rev-vdW-DF2 run on MgZr2Al [I4/mmm] finished: unit-cell volume = 161.6 Å³, number of atoms in the cell = 8
PET-MAD-S 1.6 (machine-learned potential) run on tetragonal scandium aluminum nitride ScAlN2 [P4/mmm, no. 123] finished: unit-cell volume (4 atoms) = 39.81 Å³, volume per atom = 9.954 Å³
r²SCAN+rVV10 run on tetragonal CaSr2GeO [P4/mmm, no. 123] finished: unit-cell volume = 119.0 Å³, number of formula units Z = 1
GFN1-xTB (tight binding) run on tetragonal indium aluminum phosphide InAl2P3 [I-4m2, no. 119] finished: unit-cell volume = 277.0 Å³, number of formula units Z = 2, volume per atom = 23.08 Å³
HSE06 run on rhombohedral Zn3Cd2S2Te3 [R3m, no. 160] finished: unit-cell volume (hexagonal axes) = 826.9 Å³, number of formula units Z = 3, volume per atom = 27.56 Å³
r2SCAN run on cubic Ti4C3O [Pm-3m, no. 221] finished: unit-cell volume = 79.68 Å³, number of atoms in the cell = 8
r²SCAN+rVV10 run on Ca5Zn3 [I4/mcm] finished: unit-cell volume = 927.4 Å³, number of formula units Z = 4
rVV10 run on monoclinic C14H10 [P21, no. 4] finished: unit-cell volume = 453.5 Å³, number of formula units Z = 2
r2SCAN run on orthorhombic magnesium copper germanide MgCu2Ge [Pnma, no. 62] finished: unit-cell volume = 241.1 Å³, number of formula units Z = 4
r2SCAN run on Ta4Mo [P-1] finished: unit-cell volume (5 atoms) = 87.57 Å³
PBEsol run on MgZn3O4 [Pc] finished: unit-cell volume = 189.7 Å³, number of atoms in the cell = 16
PBE run on BaCa2Sb2 [Cmc21] finished: unit-cell volume = 738.6 Å³, number of formula units Z = 4, volume per atom = 36.93 Å³